NTi2Zn [No. 194], point defect Au_{Ti}, 1/16 substitution
functional: r2SCAN
ΔE_sub: 2.5 eV